First-principles data

Cu2CdSiSe2S2 (C2) was studied in r2SCAN + SOC (remark: The undoped crystal's own electrons and holes change the coefficient by 10 μV/K or more up to 10¹⁸ per cm³ at 900 K, and the second set's often at heavier doping and lower temperature too. Those values hang on the gap, and on giving electrons and holes the same relaxation time. r2SCAN usually makes a gap too narrow. HSE06 gives these bands a gap of 1.85 eV), where its intrinsic charge-carrier density (ni, 600 K) equals 1.2e+15 cm^-3 and its intrinsic charge-carrier density (ni, 900 K) equals 8.4e+16 cm^-3. BaAgAs (P63/mmc) was studied in HSE06 + SOC, where its intrinsic charge-carrier density (ni, 600 K) equals 2.7e+16 cm^-3 and its intrinsic charge-carrier density (ni, 900 K) equals 6.7e+17 cm^-3. BaP10Si7 (P1) was studied in HSE06 + SOC, where its intrinsic charge-carrier density (ni, 900 K) equals 3e+16 cm^-3. Within r2SCAN + SOC, TaN (P-62m) (remark: The undoped crystal's own electrons and holes change the coefficient by 10 μV/K or more up to 10²⁰ per cm³ at 300 K, up to 10²¹ at 600 K and up to 10²¹ at 900 K, and the second set's often at heavier doping and lower temperature too. Those values, of which some even have their sign reversed, hang on the overlap, and on giving electrons and holes the same relaxation time. r2SCAN can close a real gap. HSE06 gives these bands no gap) is found to have an intrinsic charge-carrier density (ni, 300 K) of 2e+21 cm^-3, an intrinsic charge-carrier density (ni, 600 K) of 2e+21 cm^-3 and an intrinsic charge-carrier density (ni, 900 K) of 2e+21 cm^-3. BaSSe2 (P-42_1m) was studied in r2SCAN + SOC (remark: The undoped crystal's own electrons and holes change the coefficient by 10 μV/K or more up to 10¹⁸ per cm³ at 900 K, and the second set's often at heavier doping and lower temperature too. Those values hang on the gap, and on giving electrons and holes the same relaxation time. r2SCAN usually makes a gap too narrow. HSE06 gives these bands a gap of 1.86 eV), where its intrinsic charge-carrier density (ni, 600 K) equals 6.6e+14 cm^-3 and its intrinsic charge-carrier density (ni, 900 K) equals 9e+16 cm^-3. BaCaGe (Pnma) was studied in HSE06 + SOC, where its intrinsic charge-carrier density (ni, 600 K) equals 1.1e+17 cm^-3 and its intrinsic charge-carrier density (ni, 900 K) equals 2e+18 cm^-3. Within HSE06 + SOC, BaCuScS3 (Cmcm) is found to have an intrinsic charge-carrier density (ni, 900 K) of 1.3e+15 cm^-3. Cu3AsO4 (I-42m) was studied in r2SCAN + SOC (remark: The undoped crystal's own electrons and holes change the coefficient by 10 μV/K or more up to 10²¹ per cm³ at 300 K, up to 10²¹ at 600 K and up to 10²¹ at 900 K, and the second set's often at heavier doping and lower temperature too. Those values, of which some even have their sign reversed, hang on the overlap, and on giving electrons and holes the same relaxation time. r2SCAN can close a real gap. HSE06 gives these bands a gap of 0.39 eV), where its intrinsic charge-carrier density (ni, 300 K) equals 5.8e+20 cm^-3, its intrinsic charge-carrier density (ni, 600 K) equals 8.1e+20 cm^-3 and its intrinsic charge-carrier density (ni, 900 K) equals 1.1e+21 cm^-3. NbO2 (C2/m) was studied in r2SCAN + SOC (remark: The undoped crystal's own electrons and holes change the coefficient by 10 μV/K or more up to 10²¹ per cm³ at 300 K, up to 10²¹ at 600 K and up to 10²¹ at 900 K, and the second set's often at heavier doping and lower temperature too. Those values, of which some even have their sign reversed, hang on the overlap, and on giving electrons and holes the same relaxation time. r2SCAN can close a real gap. HSE06 gives these bands a gap of 0.33 eV), where its intrinsic charge-carrier density (ni, 300 K) equals 1.5e+20 cm^-3, its intrinsic charge-carrier density (ni, 600 K) equals 4e+20 cm^-3 and its intrinsic charge-carrier density (ni, 900 K) equals 7.2e+20 cm^-3. Within r2SCAN + SOC, BiOSe (I4/mmm) (remark: The undoped crystal's own electrons and holes change the coefficient by 10 μV/K or more up to 10¹⁹ per cm³ at 600 K and up to 10²⁰ at 900 K, and the second set's often at heavier doping and lower temperature too. Those values, of which some even have their sign reversed, hang on the gap, and on giving electrons and holes the same relaxation time. r2SCAN usually makes a gap too narrow. HSE06 gives these bands a gap of 0.86 eV) is found to have an intrinsic charge-carrier density (ni, 300 K) of 3.1e+15 cm^-3, an intrinsic charge-carrier density (ni, 600 K) of 1.2e+18 cm^-3 and an intrinsic charge-carrier density (ni, 900 K) of 1.2e+19 cm^-3. Within r2SCAN + SOC, CsCuSe3Zr (Cmcm) (remark: The undoped crystal's own electrons and holes change the coefficient by 10 μV/K or more up to 10¹⁹ per cm³ at 600 K and up to 10¹⁹ at 900 K, and the second set's often at heavier doping and lower temperature too. Those values hang on the gap, and on giving electrons and holes the same relaxation time. r2SCAN usually makes a gap too narrow. HSE06 gives these bands a gap of 0.95 eV) is found to have an intrinsic charge-carrier density (ni, 300 K) of 3.3e+15 cm^-3, an intrinsic charge-carrier density (ni, 600 K) of 1.1e+18 cm^-3 and an intrinsic charge-carrier density (ni, 900 K) of 9.6e+18 cm^-3. Within HSE06 + SOC, Ag3Bi3SnSe8 (R-3m) is found to have an intrinsic charge-carrier density (ni, 300 K) of 3e+15 cm^-3, an intrinsic charge-carrier density (ni, 600 K) of 8e+17 cm^-3 and an intrinsic charge-carrier density (ni, 900 K) of 7.8e+18 cm^-3. Within r2SCAN + SOC, AgO6SbTe (P-31c) (remark: The undoped crystal's own electrons and holes change the coefficient by 10 μV/K or more up to 10¹⁸ per cm³ at 600 K and up to 10²⁰ at 900 K, and the second set's often at heavier doping and lower temperature too. Those values, of which some even have their sign reversed, hang on the gap, and on giving electrons and holes the same relaxation time. r2SCAN usually makes a gap too narrow. HSE06 gives these bands a gap of 1.85 eV) is found to have an intrinsic charge-carrier density (ni, 600 K) of 3.1e+17 cm^-3 and an intrinsic charge-carrier density (ni, 900 K) of 4.4e+18 cm^-3. Within r2SCAN + SOC, K2P2Si (Ibam) is found to have an intrinsic charge-carrier density (ni, 900 K) of 1.7e+16 cm^-3. Within r2SCAN + SOC, As2Ca2Mg (Cmc2_1) is found to have an intrinsic charge-carrier density (ni, 900 K) of 4.8e+15 cm^-3. CuAlTe2 (I-42d) was studied in r2SCAN + SOC, where its intrinsic charge-carrier density (ni, 900 K) equals 6.5e+15 cm^-3. ordered BaSe1.5S0.5 (P1) was studied in r2SCAN + SOC (remark: The undoped crystal's own electrons and holes change the coefficient by 10 μV/K or more up to 10¹⁹ per cm³ at 900 K, and the second set's often at heavier doping and lower temperature too. Those values, of which some even have their sign reversed, hang on the gap, and on giving electrons and holes the same relaxation time. r2SCAN usually makes a gap too narrow. HSE06 gives these bands a gap of 1.67 eV), where its intrinsic charge-carrier density (ni, 600 K) equals 7.1e+15 cm^-3 and its intrinsic charge-carrier density (ni, 900 K) equals 4.2e+17 cm^-3. BaSi2 (barium disilicide) (P4_332) was studied in HSE06 + SOC, where its intrinsic charge-carrier density (ni, 300 K) equals 3.3e+16 cm^-3, its intrinsic charge-carrier density (ni, 600 K) equals 3.8e+18 cm^-3 and its intrinsic charge-carrier density (ni, 900 K) equals 2.5e+19 cm^-3.